{"formula": "LaYIrO6", "sg": "P-31c", "xc": "r²SCAN", "E above hull [meV/atom]": 64, "cohesion energy [eV/atom]": 6.01, "density [g/cc]": 6.46, "DFT+SOC formation energy [eV/atom]": -2.437}
{"formula": "RhInI6", "sg": "C2", "xc": "r2SCAN+rVV10", "E above hull [meV/atom]": 3, "cohesion energy [eV/atom]": 2.63, "density [g/cc]": 5.65, "DFT+SOC formation energy [eV/atom]": -0.471}
{"formula": "Ag2Cu4F9", "sg": "P-1", "xc": "r2SCAN+U", "E above hull [meV/atom]": 111, "density [g/cc]": 5.46}
{"formula": "(NH4)2SO3·H2O", "sg": "P21/c", "xc": "r2SCAN+rVV10", "E above hull [meV/atom]": 32, "cohesion energy [eV/atom]": 3.62, "density [g/cc]": 1.47, "measured": "density 1.41 g/cm³ (listed as specific gravity)"}
{"formula": "VZrO4", "sg": "C2/m", "xc": "r2SCAN+U", "E above hull [meV/atom]": 56, "density [g/cc]": 4.34}
{"formula": "6H-Ta2SrBa3O9", "xc": "r²SCAN", "E above hull [meV/atom]": 0.0, "cohesion energy [eV/atom]": 6.57, "density [g/cc]": 6.74, "DFT+SOC formation energy [eV/atom]": -3.274}
{"formula": "Tl2CaMnBr6", "sg": "R-3", "xc": "r2SCAN+U+rVV10", "E above hull [meV/atom]": 41, "density [g/cc]": 5.21, "DFT+SOC formation energy [eV/atom]": -1.392}
{"formula": "C6H8N2", "sg": "P21/c", "xc": "r2SCAN+rVV10", "E above hull [meV/atom]": 165, "cohesion energy [eV/atom]": 4.72, "density [g/cc]": 1.33}